r2SCAN + spin-orbit coupling predicts that monoclinic copper titanium telluride (Cu2TiTe3) (C2/m) (remark: The undoped crystal's own electrons and holes change the coefficient by 10 μV/K or more up to 10²⁰ per cm³ at 300 K, up to 10²⁰ at 600 K and up to 10²⁰ at 900 K, and the second set's often at heavier doping and lower temperature too. Those values hang on the overlap, and on giving electrons and holes the same relaxation time. r2SCAN can close a real gap) has a S_undoped(300 K) with DOS scattering of 71 uV/K, a S_undoped(600 K) with DOS scattering of 43 uV/K and a S_undoped(900 K) with DOS scattering of 36 uV/K.
HSE06 + spin-orbit coupling predicts that cubic barium strontium gold antimonide (BaSrAuSb) (F-43m) has a S_undoped(600 K) with DOS scattering of -271 uV/K and a S_undoped(900 K) with DOS scattering of -142 uV/K.
HSE06 + spin-orbit coupling predicts that orthorhombic BaMoON2 (C222_1) has a S_undoped(900 K) with DOS scattering of -938 uV/K.
HSE06 + spin-orbit coupling predicts that Cu2GaAlTe4 (I-42m) has a S_undoped(600 K) with DOS scattering of -508 uV/K and a S_undoped(900 K) with DOS scattering of -367 uV/K.
r2SCAN + spin-orbit coupling gives Y2ScN3 (P-3m1) (remark: The undoped crystal's own electrons and holes change the coefficient by 10 μV/K or more up to 10¹⁹ per cm³ at 600 K and up to 10¹⁹ at 900 K, and the second set's often at heavier doping and lower temperature too. Those values, of which some even have their sign reversed, hang on the gap, and on giving electrons and holes the same relaxation time. r2SCAN usually makes a gap too narrow. HSE06 gives these bands a gap of 0.98 eV) a S_undoped(300 K) with DOS scattering of -405 uV/K, a S_undoped(600 K) with DOS scattering of -300 uV/K and a S_undoped(900 K) with DOS scattering of -234 uV/K.
HSE06 + spin-orbit coupling predicts that hexagonal molybdenum(IV) telluride (MoTe2) (P-6m2) has a S_undoped(600 K) with DOS scattering of 571 uV/K and a S_undoped(900 K) with DOS scattering of 358 uV/K.
r2SCAN + spin-orbit coupling predicts that Cu2Ga2Te3S (C2) (remark: The undoped crystal's own electrons and holes change the coefficient by 10 μV/K or more up to 10¹⁸ per cm³ at 900 K, and the second set's often at heavier doping and lower temperature too. Those values hang on the gap, and on giving electrons and holes the same relaxation time. r2SCAN usually makes a gap too narrow. HSE06 gives these bands a gap of 1.36 eV) has a S_undoped(600 K) with DOS scattering of -600 uV/K and a S_undoped(900 K) with DOS scattering of -394 uV/K.
r2SCAN + spin-orbit coupling predicts that tetragonal Y2Cu2O2TeSe (P4mm) has a S_undoped(900 K) with DOS scattering of -680 uV/K.
HSE06 + spin-orbit coupling gives monoclinic barium strontium calcium telluride (Ba2SrCaTe4) (P2/m) a S_undoped(900 K) with DOS scattering of -178 uV/K.
HSE06 + spin-orbit coupling gives orthorhombic thallium tin oxide (Tl2SnO3) (Pnma) a S_undoped(900 K) with DOS scattering of -679 uV/K.
r2SCAN + spin-orbit coupling predicts that suredaite (PbSnS3) (remark: The undoped crystal's own electrons and holes change the coefficient by 10 μV/K or more up to 10¹⁸ per cm³ at 900 K, and the second set's often at heavier doping and lower temperature too. Those values hang on the gap, and on giving electrons and holes the same relaxation time. r2SCAN usually makes a gap too narrow. HSE06 gives these bands a gap of 1.56 eV) has a S_undoped(600 K) with DOS scattering of 198 uV/K and a S_undoped(900 K) with DOS scattering of 169 uV/K.
r2SCAN + spin-orbit coupling gives FeSi4P4 (P1) (remark: The undoped crystal's own electrons and holes change the coefficient by 10 μV/K or more up to 10¹⁸ per cm³ at 900 K, and the second set's often at heavier doping and lower temperature too. Those values hang on the gap, and on giving electrons and holes the same relaxation time. r2SCAN usually makes a gap too narrow. HSE06 gives these bands a gap of 1.76 eV) a S_undoped(600 K) with DOS scattering of -1014 uV/K and a S_undoped(900 K) with DOS scattering of -703 uV/K.
r2SCAN + spin-orbit coupling gives orthorhombic hafnium trisulphide (HfS3) (Cmcm) (remark: The undoped crystal's own electrons and holes change the coefficient by 10 μV/K or more up to 10¹⁸ per cm³ at 900 K, and the second set's often at heavier doping and lower temperature too. Those values hang on the gap, and on giving electrons and holes the same relaxation time. r2SCAN usually makes a gap too narrow. HSE06 gives these bands a gap of 1.79 eV) a S_undoped(600 K) with DOS scattering of -740 uV/K and a S_undoped(900 K) with DOS scattering of -579 uV/K.
HSE06 + spin-orbit coupling gives ZrSnS3 (Pnma) a S_undoped(900 K) with DOS scattering of 166 uV/K.
r2SCAN + spin-orbit coupling predicts that PbFCl-type HoSF has a S_undoped(900 K) with DOS scattering of -877 uV/K.
HSE06 + spin-orbit coupling gives triclinic BaAg2SiTe3Se (P1) a S_undoped(300 K) with DOS scattering of 251 uV/K, a S_undoped(600 K) with DOS scattering of 137 uV/K and a S_undoped(900 K) with DOS scattering of 102 uV/K.